DFT results

Formula  Symmetry  System  Theory  Remark  Result
intermetallic TiNiCuAl  F-43m  -  LDA  without LO-TO splitting  top zone-centre optical mode 320 cm^-1
ordered Cd$_{0.6}$Mg$_{0.4}$Se$_{0.4}$Te$_{0.6}$  R3m  -  AM05  -  V/N 32.0 Å³ per atom
TlTaWO$_6$ (thallium tantalum tungsten oxide)  Ima2  T = 300 K  r2SCAN  -  median mean free path of heat carriers 2.7 nm; median velocity of the phonons responsible for heat conduction 2.4 km/s; median lifetime of heat-carrying phonons 1.1 ps
intermetallic Zr$_2$PtAu  P2$_1$/m  -  r2SCAN  -  average QTAIM charge of Zr 1.78 e; average QTAIM charge of Pt -1.94 e; average QTAIM charge of Au -1.63 e
(011) MgTe$_2$O$_5$ surface  Pbcn  -  r2SCAN  -  surface energy γ 0.52 J/m^2
NaC$_2$N$_3$  P2$_1$/c  substitutional oxygen impurity at the nitrogen site (ON)  the study of a defect in HSE06 (on r2SCAN's structures)  -  HSE06 acceptor ionisation energy of the defect, measured from the top of the valence band 3.53 eV; HSE06 depth of the defect's deepest level from the nearer band edge 2.14 eV; dopant donor level below the CBM (HSE06) 2.14 eV
CaRu4P12  Im-3  -  r2SCAN  -  ħω_p 1.87 eV; v$_F$,rms 3.27 ×10⁵ m/s; ρ·λ 52.1 ×10⁻¹⁶ Ω m²
ordered RuSb$_{0.5}$As$_{1.5}$  Pm  n-type conduction  r2SCAN with spin–orbit coupling  The undoped crystal's own electrons and holes change the coefficient by 10 μV/K or more up to 10¹⁸ per cm³ at 300 K, up to 10¹⁹ at 600 K and up to 10²⁰ at 900 K, and the second set's often at heavier doping and lower temperature too. Those values, of which some even have their sign reversed, hang on the gap, and on giving electrons and holes the same relaxation time. r2SCAN usually makes a gap too narrow. HSE06 gives these bands a gap of 0.64 eV  largest ratio of power factor to scattering time at 300 K with a thermopower of at least 100 μV/K in magnitude 10 ×10¹⁰ W/(m K² s)
intermetallic MnNiRuAl  F-43m  -  r2SCAN  -  ħω_p 1.90 eV; v$_F$,rms 3.06 ×10⁵ m/s; ρ·λ 51.4 ×10⁻¹⁶ Ω m²; charge-current spin polarization P$_j$ -9 %
BaCu4Si2  I4/mcm  -  r2SCAN  -  barium electric field gradient (V$_{zz}$) 24.8 ×10²¹ V/m²; EFG asymmetry (Ba) 0.00; absolute value of eQV_zz/h at the barium nucleus 141 MHz; maximum barium nuclear quadrupole resonance (NQR) frequency 70.6 MHz; copper electric field gradient (V$_{zz}$) -2.44 ×10²¹ V/m²; EFG asymmetry (Cu) 0.00
Sc$_2$TiN$_3$ (scandium titanium nitride)  P-3m1  -  r2SCAN+rVV10  -  crystal density 4.71 g/cm³; energy relative to competing phases 1 meV/atom; cohesive energy of the solid 6.81 eV atom⁻¹; DOS at the Fermi level 0.21 per eV per atom
Ta(100) on TaON(11-1)  -  -  r2SCAN+rVV10 with HSE06 band edges  this method failed a lab check: a barrier's change between two metals on one substrate  electron barrier height 0.38 eV; hole barrier height 2.70 eV